First-principles data

- Fm-3m ThP(100) on P-4m2 CdZnTe2(001) [zincblende (100)]: r²SCAN+rVV10 (remark: this method failed a lab check: work of separation) work of separation 0.82 J/m²
- K₃Bi (0001)/BP (111)B: r²SCAN+rVV10 work of separation 1.71 J/m², shortest distance across 2.64 Å, interface dipole -3.69 eV
- P63/mmc InGaO3(0001) on Immm CsS(011): r²SCAN+rVV10 work of separation 0.79 J/m², shortest distance across 2.33 Å, interface dipole 1.71 eV
- Sc(0001) on O-ended PtCoO2(01−11) (delafossite structure): r²SCAN+rVV10 (remark: this method failed its lab check) work of separation 5.20 J/m², work of adhesion (at most twice the metal's surface energy) 3.00 J/m², contact angle 0 degrees
- MoGe₂ (101)/ScAlO₃ (001): r²SCAN+rVV10 (remark: this method failed a lab check: work of separation) work of separation 1.44 J/m²
- SrNb₂O₆ (101)/MgF₂ (101): r²SCAN+rVV10 work of separation 0.87 J/m², shortest distance across 2.01 Å, interface dipole -0.27 eV
- Fd-3m Si(110) on I-42d CuInS2(110): r²SCAN+rVV10 work of separation 2.12 J/m², shortest distance across 2.23 Å, interface dipole 0.23 eV
- Pm-3m HoTl(100) on Fm-3m KI(100): r²SCAN+rVV10 (remark: this method failed a lab check: work of separation) work of separation 0.37 J/m²
- TaN (101̄0) (P6̄2m)/ZnSiN₂ (120), lattice match 2: r²SCAN+rVV10 (remark: this method failed a lab check: work of separation) work of separation 4.75 J/m²
- Pbcn Mo2C(010) on P6/mmm SrAg5(11-21): r²SCAN+rVV10 work of separation 2.55 J/m², shortest distance across 2.31 Å
- Fm-3m Al(110) on P-3m1 Mg3Nb6O11(10-10): r²SCAN+rVV10 (remark: this method failed a lab check: work of separation) work of separation 1.69 J/m²
- SrTiO₃ (100)/WS₂ (0001): r²SCAN+rVV10 work of separation 0.47 J/m², shortest distance across 2.83 Å, interface dipole 0.24 eV
- TiAl (001)/CeO₂ (111): r²SCAN+rVV10 (remark: this method failed a lab check: work of separation) work of separation 3.18 J/m²
- MgSb₂O₆ (100)/BaAgSb (101̄0): r²SCAN+rVV10 work of separation 1.42 J/m², shortest distance across 2.09 Å, interface dipole 3.01 eV
- CuBS₂ (110)/PtS (101): r²SCAN+rVV10 work of separation 0.476 J/m², shortest distance across 2.03 Å, interface dipole -0.336 eV
- Ge (110)/CdTe (110): r²SCAN+rVV10 work of separation 0.891 J/m², shortest distance across 2.53 Å, interface dipole 0.486 eV
- P4/nmm PbClF(001) on R-3m LiCoO2(10-14): r²SCAN+rVV10 work of separation 0.46 J/m², shortest distance across 2.43 Å, interface dipole -0.01 eV
- Li (111)/SrAg₅ (0001): r²SCAN+rVV10 work of separation 1.64 J/m², shortest distance across 2.56 Å, contact potential -1.26 eV
- CuNbO₃ (110)/InSb (100): r²SCAN+rVV10 work of separation 0.786 J/m², shortest distance across 2.23 Å, interface dipole 0.707 eV
- AlAs (110)/Si (110), lattice match 3: r²SCAN+rVV10 work of separation 1.88 J/m², shortest distance across 2.38 Å, interface dipole -0.44 eV
- PrMg₂ (100)/GaTe (201̄): r²SCAN+rVV10 (remark: this method failed a lab check: work of separation) work of separation 1.16 J/m²
- Pm-3m BaZrO3(100) on Im-3 IrP3(100): r²SCAN+rVV10 work of separation 1.12 J/m², shortest distance across 1.60 Å, interface dipole -3.39 eV
- bilayer TiCl₃ (space group 151): r²SCAN+rVV10 work of separation 0.186 J/m², shear stiffness 9.6 GPa/nm, gap between the layers' outermost nuclei 3.073 Å
- Pm-3m YB6(110) on Fm-3m PbTe(110): r²SCAN+rVV10 (remark: this method failed a lab check: work of separation) work of separation 1.15 J/m²